[r²SCAN] N1 Sc4 Si1 Sn1 in Cmcm, orthorhombic: Sn-site Vzz = -4.05 ×10²¹ V/m², η of the EFG at Sn = 0.23, Si-site Vzz = -1.28 ×10²¹ V/m², η of the EFG at Si = 0.09, N-site Vzz = 2.55 ×10²¹ V/m², η of the EFG at N = 0.00
[r2SCAN+U] Mn2 O6 Ra1 Sr1 in P6₃/mmc, hexagonal: Mn–O nearest-neighbor distance = 1.90 Å, Sr–O nearest-neighbor distance = 2.80 Å, Ra–O nearest-neighbor distance = 2.82 Å
[r²SCAN] Pd8AgBi2 in C2/m: bulk resistivity times mean free path along the axis where the product is largest = 25.1 ×10⁻¹⁶ Ω m²
[r²SCAN] ScTi2Co3 in P4/mmm: elastic constant C11 = 261 GPa, elastic constant C12 = 80.0 GPa, elastic constant C13 = 80.8 GPa, elastic constant C33 = 263 GPa, elastic constant C44 = 82.0 GPa, elastic constant C66 = 82.8 GPa
[r2SCAN+rVV10 shifted to the HSE06 gap] Bi1 Cl6 Cs1 Sn1 in P312, trigonal: zero-frequency electronic refractive index = 1.86, ε∞ = 3.46, optical constant n at 589 nm = 1.92, birefringence in the long-wavelength limit = 0.016, Δn at 589 nm = 0.019, Abbe number (νd) = 19
[HSE] Ba1 Nd2 S4 in Pnma, orthorhombic (remark: 4f levels left out): theoretical smallest direct gap = 2.46 eV
[HSE06 + SOC] alpha-SrCN2 in Pnma, holes: thermoelectric power at 600 K and a carrier density of 1e+18 cm⁻³ = 730 uV/K, thermoelectric power at 600 K and a carrier density of 1e+19 cm⁻³ = 532 uV/K, thermoelectric power at 600 K and a carrier density of 1e+20 cm⁻³ = 338 uV/K, thermoelectric power at 600 K and a carrier density of 1e+21 cm⁻³ = 176 uV/K
[r²SCAN] Mo3 V5 in Cmmm, orthorhombic: CIELAB lightness L* = 81, redness (a*) = -1, b* value = 5, C*ab = 5
[PET-MAD-S 1.6 (machine-learned potential)] C1 N1 Si2 Ti4 in P3̄m1, trigonal: compression modulus = 157 GPa
[PBE0] O8 P1 Sr3 V1 in R3m, rhombohedral: lowest zone-centre optic mode frequency (negative when imaginary) = -72.23 cm^-1
[r2SCAN0] Cu1 Nb2 Se12 Tl3 in P2₁/c, monoclinic: theoretical band gap Eg = 2.59 eV
[r²SCAN] Zn3Ga13 in Cm: DOS at EF = 0.38 per eV per atom
[r²SCAN] Au7 Ga1 Ge2 in Cmmm, orthorhombic: ε″ (interband, 0.5 eV) = 52, ε″ (interband, 0.75 eV) = 37, ε″ (interband, 1 eV) = 43, ε″ (interband, 1.25 eV) = 26, ε″ (interband, 1.5 eV) = 32, ε″ (interband, 2 eV) = 23
[r²SCAN] AlGe5 in P-1: theoretical density = 4.75 g/cm3, energy above the lowest-energy combination of other phases = 70 meV per atom, cohesion energy = 3.76 eV atom⁻¹, DOS at EF = 0.19 per eV per atom
[r²SCAN] O11 S2 V2 in P2₁/c, monoclinic: elastic constant C46 = 14.4 GPa
[r²SCAN] Ga2 Ir1 La1 Pt1 in P4/nmm, tetragonal (remark: metallic, and in good metals electrons carry most of the heat): ratio of bulk modulus to shear modulus = 3.41, speed of sound (longitudinal) = 4.05 km/s, transverse sound velocity = 1.86 km/s, mean sound speed = 2.09 km/s, characteristic Debye temperature Θ = 233 K, lower limit of lattice thermal conductivity = 0.60 W/(m·K)
[WC] YTiInAl in P4mm, on the lattice of YScInAl: net magnetic moment μ = 0.23 μB/atom
[r2SCAN+rVV10] K2 S1 Te2 Ti1 in C2/c, monoclinic: K-site Vzz = 1.06 ×10²¹ V/m², η of the EFG at K = 0.27, absolute value of eQV_zz/h at the potassium nucleus = 1.55 MHz, highest nuclear quadrupole resonance frequency of potassium = 0.785 MHz, Ti-site Vzz = -2.81 ×10²¹ V/m², η of the EFG at Ti = 0.86
[r2SCAN+rVV10] C₁₁H₁₂BrClN₂O₂ in P1̄, triclinic: Br-site Vzz = 73.1 ×10²¹ V/m², η of the EFG at Br = 0.11, absolute value of eQV_zz/h at the bromine nucleus = 546 MHz, highest nuclear quadrupole resonance frequency of bromine = 274 MHz, Cl-site Vzz = -2.25 ×10²¹ V/m², η of the EFG at Cl = 0.36
[r2SCAN+rVV10 with HSE06 band edges] Ag(001) on NaF(001) (rock salt structure): n-type Schottky barrier height = 4.03 eV
[r2SCAN+rVV10] ordered Mg₀.₂₅Cd₀.₇₅S in P4̄3m, cubic: E_hull = 17 meV per atom, cohesion energy = 3.26 eV atom⁻¹, theoretical density = 4.17 g/cm3
[HSE] Ba4P2O in I4/mmm, (001) surface, ending in Ba over P, from the bulk band edges: valence band maximum below the vacuum level = 3.29 eV
[r²SCAN] BaSrLuBiO6 in F-43m: theoretical band gap Eg = 2.42 eV
[r²SCAN] Rh1 Te2 Ti6 in P6̄2m, hexagonal: average volume per atom = 17.8 Å³/atom